DFT results

Ti$_3$TaMo$_8$ (Immm) / EAM (force field) / cell volume (24 atoms) 387.1 Å³